Task: estimate the DFT (PBEsol) result for tetragonal NaInSnO₄ (sodium indium tin oxide) (#82).
Answer: unit-cell volume 253.9 Å³ and number of atoms in the cell 14

Q: What does r2SCAN meta-GGA give for triclinic Ir-Bi compound Ir₅Bi (#2)?
A: The unit cell volume (Z = 12) is 1264 Å³.

Task: estimate the r2SCAN meta-GGA result for monoclinic Ge₂Sb₂Se₅ (#8).
Answer: unit cell volume (Z = 2) 480.2 Å³

Task: estimate the PET-OMat-S+D3(BJ) (machine-learned potential) result for Cd4Zn3S6Se (R3m).
Answer: unit cell volume (hexagonal axes, 42 atoms) 970.0 Å³

Q: What does DFT (PBE) give for monoclinic Li₂PdO₃ (lithium palladium oxide) (#12)?
A: The cell volume V (24 atoms) is 223.9 Å³ and the volume per atom is 9.330 Å³.

Q: What does r2SCAN+rVV10 give for orthorhombic TlAgHgTe₂ (thallium silver mercury telluride) (#62)?
A: The unit-cell volume (Z = 4) is 593.4 Å³ and the volume per atom is 29.67 Å³.

Q: What does r2SCAN meta-GGA give for orthorhombic V₂Ni₈B (vanadium nickel boride) (#71)?
A: The unit cell volume (22 atoms) is 231.2 Å³.

Q: What does MACE-MPA-0 (machine-learned potential) give for HfMnGa (I4mm) (remark: doubtful: it relaxed to a cell whose proportions differ from the given one's by over 8%)?
A: The unit cell volume is 97.70 Å³ and the number of atoms in the cell is 6.